DFT results

monoclinic Pd-Pt-Cu compound Pd2PtCu6 (space group C2/m) was studied in r2SCAN, where its elastic constant (C44) equals 84.3 GPa, its elastic constant (C55) equals 47.0 GPa, its elastic constant (C66) equals 75.7 GPa, its elastic constant (C15) equals 21.7 GPa, its elastic constant (C25) equals 4.7 GPa and its elastic constant (C35) equals -30.0 GPa.

The H-H pair (H_i–H_i) in ordered Hf0.5Zr0.5O2 (space group Pc) (an ordered alloy) was studied in r2SCAN, where its metastable transition level above valence band (+2/+1) equals 4.21 eV, its metastable transition level above valence band (+1/0) equals 1.72 eV, its metastable transition level above valence band (0/-1) equals 4.29 eV and its metastable transition level above valence band (-1/-2) equals 2.06 eV.

Within r2SCAN, the tetragonal Pm-Ag compound Pm3Ag2(105) surface (space group P4/mmm) is found to have a work function of 3.26 eV.

Within optB86b-vdW, Ba2Pd (space group P-3m1) is found to have a magnetic moment of 0.00 μB/atom.

Within r2SCAN, monoclinic Ti-V-In compound Ti4V2In5 (space group P2/m) is found to have an elastic constant (C44) of 61.4 GPa, an elastic constant (C55) of 43.4 GPa, an elastic constant (C66) of 68.1 GPa, an elastic constant (C15) of -18.9 GPa, an elastic constant (C25) of 0.9 GPa and an elastic constant (C35) of 16.6 GPa.

a tetragonal Bi2O2Se(112)/orthorhombic BaPdS2(010) junction was studied in r2SCAN+rVV10 with HSE06 band edges, where its valence offset (film less substrate) equals -0.165 eV and its conduction offset (film less substrate) equals -0.419 eV.

Al2O3 with a largely disordered Au3Cr overlayer, with 7 interfacial O atoms per nm² was studied in r2SCAN with HSE06 band edges (remark: a learned potential made the glass; doubtful), where its hole barrier equals 2.431 eV.

Within r2SCAN, tetragonal Rh-Pt-Al compound RhPt6Al (space group P4/mmm) is found to have a reflectance (450 nm) of 63 %, a reflectance (550 nm) of 67 %, a reflectance (633 nm) of 67 % and a reflectance (650 nm) of 68 %.

Within r2SCAN, Ba3SnO5 (space group Pnma) (no spin) is found to have a volume of 18.6 Å³/atom.

monoclinic Ca-Au-Al compound Ca3Au4Al2 (space group C2/m) was studied in r2SCAN, where its formation energy equals -0.77 eV/atom.

Within r2SCAN+rVV10, silicon potassium sodium oxide glass (Si0.5K0.29Na0.21O1.25) (remark: a learned potential made the glass; this method failed its lab check; its conductivities tend to be low) is found to have a Allen-Feldman thermal conductivity (100 K) of 0.374 W/(m K), a Allen-Feldman thermal conductivity (150 K) of 0.469 W/(m K), a Allen-Feldman thermal conductivity (200 K) of 0.528 W/(m K), a Allen-Feldman thermal conductivity (250 K) of 0.569 W/(m K), a Allen-Feldman thermal conductivity (400 K) of 0.642 W/(m K) and a Allen-Feldman thermal conductivity (500 K) of 0.668 W/(m K).

Within r2SCAN, MgRh2Ga4 (space group P42/mnm) is found to have a mean Bader basin volume (Mg) of 6.2 Å³, a mean Bader basin volume (Rh) of 21.2 Å³ and a mean Bader basin volume (Ga) of 15.8 Å³.

tetragonal B2PAs (space group P-4m2) was studied in HSE06, where its lowest optical phonon at the zone centre (negative if imaginary) equals 262.9 cm⁻¹.

tetragonal francium rubidium tantalum telluride (FrRb2TaTe4) (space group P-42m) (P222 order with 67% unlike pairs) was studied in r2SCAN, where its hole mass (harmonic mean over directions) equals 1.007 m_e and its energy relative to the I-42m order equals 7.153 meV/atom.

Within vdW-DF3-opt2, monoclinic Ge2C3 (space group C2/m) (remark: doubtful: it includes the strain energy of another functional's geometry) is found to have a formation energy of 0.93 eV/atom.

Within r2SCAN+rVV10, B0.391C0.333N0.275:H glass (31 at.% H, mass density 2.721 g cm⁻³) (remark: a learned potential made the glass; the glass is under strong stress) is found to have an electronic dielectric constant of 5.64 and a static dielectric constant of 8.24.